{"formula": "Sr3Cr2O8", "sg": "R-3m", "xc": "PBEsol", "conventional cell volume (hexagonal axes, Z = 3) [Å³]": 528.5}